First-principles data

## Al3BN2P2 (P3m1)
HSE06 results
minimum optical phonon frequency ω_min at the Γ point (imaginary modes negative): 95.16 cm^-1

## BaSrAg2P2 (P-3m1), at 600 K
r²SCAN+rVV10 results
median mean free path of heat-carrying phonons: 10 nm
median vg of heat-carrying phonons: 2.0 km/s
thermal-conductivity-weighted median phonon lifetime: 4.9 ps

## perovskite KMgF3 (Pm-3m)
r²SCAN with HSE06 band edges results
remark: only lower bounds
p-type doping limit above the VBM: -0.30 eV
n-type Fermi-level limit below the conduction band edge: 0.92 eV

## BiSb2Y3 (P-3m1)
r²SCAN+rVV10 results
reflectivity for light of wavelength 450 nm: 39 %
reflectivity for light of wavelength 550 nm: 40 %
reflectivity for light of wavelength 633 nm: 41 %
reflectivity for light of wavelength 650 nm: 40 %

## Na3Ba3As2Bi (P-62m), at 4.5 GPa
LDA+SOC results
computed energy band gap: 0.44 eV

## glassy Ge0.18As0.32S0.5
r²SCAN+rVV10 results
remark: a learned potential made the glass; this method failed its lab check; its conductivities tend to be low
Allen-Feldman thermal conductivity at 300 K: 0.183 W/(m K)
Dth at 300 K: 0.130 mm²/s

## Nb4Sn2V (R-3m)
r2SCAN results
E_f: -0.12 eV per atom

## Pd2CuAg (R-3m)
r2SCAN results
N_4d(EF) of Pd in states/(eV·Pd atom): 0.66
N_3d(EF) of Cu in states/(eV·Cu atom): 0.13
N_4d(EF) of Ag in states/(eV·Ag atom): 0.032

## Co4MnNb (F-43m)
r2SCAN results
average volume per atom: 12.4 Å^3/atom

## Ti4C2SbAs (P-6m2)
r2SCAN results
11 component of the elastic stiffness tensor in Voigt notation: 253 GPa
12 component of the elastic stiffness tensor in Voigt notation: 130 GPa
13 component of the elastic stiffness tensor in Voigt notation: 98.3 GPa
33 component of the elastic stiffness tensor in Voigt notation: 291 GPa
44 component of the elastic stiffness tensor in Voigt notation: 118 GPa

## Br6GeScTl(11-20) surface (P312), 7.0 Å slab
PBEsol results
surface ionization potential (IP): 6.55 eV

## Al3CaZn2 (P6/mmm)
r2SCAN results
11 component of the elastic stiffness tensor in Voigt notation: 109 GPa
12 component of the elastic stiffness tensor in Voigt notation: 42.9 GPa
13 component of the elastic stiffness tensor in Voigt notation: 43.8 GPa
33 component of the elastic stiffness tensor in Voigt notation: 144 GPa
44 component of the elastic stiffness tensor in Voigt notation: 26.2 GPa

## half-Heusler RhSbZr
r²SCAN with HSE06 band edges results
p-type doping limit above the VBM: -0.50 eV
n-type Fermi-level limit below the conduction band edge: -0.26 eV

## MoNbTa2 (F-43m)
r2SCAN results
density of states at the Fermi level: 1.03 per eV per atom

## HfLiRh4Zn2 (P4/mmm)
MS-PBEl results
computed energy band gap: 0.00 eV

## InSc5Si2 (I4/mcm)
r2SCAN results
modulus of rigidity: 53.7 GPa
modulus of elasticity in tension: 131 GPa
ν: 0.22
ρ: 3.90 g cm⁻³
bulk modulus: 78.6 GPa
universal anisotropy: 0.32

## Cl4CsH18N6O8Ru (R-3)
r²SCAN+rVV10 results
E_f: -0.55 eV per atom

## Al3MoRu4 (P4/mmm)
PET-OMat-S (machine-learned potential) results
E_f: -0.55 eV per atom

## Fm-3m Au(111) on a C2/c GdNbO4(010) substrate
r²SCAN+rVV10 with HSE06 band edges results
remark: this method failed a lab check: a barrier's change between two metals on one substrate; 4f levels left out
barrier height ΦBn: 1.62 eV
barrier height ΦBp: 3.56 eV

## vanadyl arsenate (C2), temperature: 300
r²SCAN+U results
lattice thermal conductivity along the most conductive direction at 300 K (BTE, r2SCAN+U): 7.25 W/(m K)
orientation-averaged κph at 300 K with all elements monoisotopic (Boltzmann transport, r2SCAN with a Hubbard U correction): 5.42 W/(m K)
four-phonon scattering fraction for heat-carrying modes at 300 K from the Boltzmann transport equation with r2SCAN+U: 9.7 %
phonon mean free path at 50% cumulative lattice thermal conductivity at 300 K (BTE, r2SCAN+U): 32.7 nm
a-axis lattice thermal conductivity κ_lat at 300 K (r2SCAN+U, phonon BTE): 6.97 W/(m K)
r2SCAN+U phonon thermal conductivity in the b direction at 300 K from the Boltzmann transport equation: 2.08 W/(m K)

## AuFe2Rh (P4/mmm)
r2SCAN results
ε2^inter(0.5 eV): 28
ε2^inter(0.75 eV): 20
ε2^inter(1 eV): 21
ε2^inter(1.25 eV): 22
ε2^inter(1.5 eV): 30
ε2^inter(2 eV): 27

## TiCo2Si6 (P-3m1), -2% biaxial strain in the (11-20) plane
PBEsol results
average volume per atom: 13.5 Å^3/atom

## BiCuS4Sn (Imma)
r²SCAN + SOC results
remark: The undoped crystal's own electrons and holes change the coefficient by 10 μV/K or more up to 10²⁰ per cm³ at 300 K, up to 10²⁰ at 600 K and up to 10²¹ at 900 K, and the second set's often at heavier doping and lower temperature too. Those values, of which some even have their sign reversed, hang on the overlap, and on giving electrons and holes the same relaxation time. r2SCAN can close a real gap. HSE06 gives these bands a gap of 0.29 eV
undoped electrical conductivity over relaxation time at 300 K: 2.8 ×10¹⁸ per Ω m s
undoped electrical conductivity over relaxation time at 600 K: 6.4 ×10¹⁸ per Ω m s
undoped electrical conductivity over relaxation time at 900 K: 11 ×10¹⁸ per Ω m s

## Cs2P (P-1)
r²SCAN+rVV10 results
E_f: -0.36 eV per atom

## C12H14Br2N2PdS (P-1)
r²SCAN+rVV10 results
average Bader charge of N: -1.33 e
average Bader charge of H: 0.08 e
average Bader charge of Pd: 0.46 e
average Bader charge of C: 0.16 e
average Bader charge of S: 0.13 e
average Bader charge of Br: -0.54 e

## Ca2Au3Ga4Al (C222), Ge substituting for Ga (site 2 of 3), 1 in 12
r2SCAN results
cell length a: 5.890 Å
cell length b: 5.892 Å
c-axis lattice parameter: 11.45 Å
⟨d⟩ from the doped site to its 8 NNs: 2.798 Å
volumetric strain based on volume per atom: 0.114 %

## WCl6 (P-3m1)
HSE06 results
high-frequency dielectric constant: 4.12
index of refraction (n): 2.03
birefringence magnitude: 0.104
normal-incidence reflectance below the band gap: 0.116
αel: 21.5 Å³ per formula unit

## BiO6Sc3 (R-3)
r2SCAN results
average volume per atom: 13.8 Å^3/atom

## GaP(001)/TaSi2 interface
r²SCAN with HSE06 band edges results
remark: this method failed a lab check: a barrier's change between two contacts on one III–V crystal; this method failed a lab check: a barrier's change between two nitrides or other such compounds on Si or Ge
barrier height ΦBn: 1.32 eV
barrier height ΦBp: 0.91 eV

## MnAl5 (P-62m)
r2SCAN results
Drude plasma energy ħΩ_p: 4.10 eV
root mean square (RMS) electron velocity on the Fermi surface: 4.85 ×10⁵ m/s
resistivity–mean free path product (ρλ): 15.4 ×10⁻¹⁶ Ω m²
lowest free-carrier plasma energy: 3.95 eV
max. plasma freq.: 4.39 eV
figure of merit ρλ along the optimal transport axis: 12.7 ×10⁻¹⁶ Ω m²

## Al2B3In3P8 (P222)
MS-B86bl results
harmonic mean of the directional hole effective masses: 0.270 m0

## cadmium diarsenide (I4122)
HSE06 results
computed Eg^dir: 1.50 eV
computed Eg^SOC: 0.93 eV
experimental value: band gap 1.0 eV (approximate value, crystalline)